DFT results

When C15H14O4 (#2) is calculated with r²SCAN+rVV10, the volume of the conventional unit cell (Z = 2) is 617.1 Å³.